DFT results

formula  method  remark  vibrational entropy at room temperature [k_B per atom]  zero point energy E<sub>ZP</sub> [meV atom⁻¹]
amorphous Ta<sub>0.61</sub>Mg<sub>0.39</sub>O<sub>1.915</sub>  r2SCAN+rVV10  a learned potential made the glass  2.31  72.3
amorphous Al<sub>0.51</sub>Ta<sub>0.49</sub>O<sub>1.99</sub>  r2SCAN+rVV10  a learned potential made the glass  2.07  80.5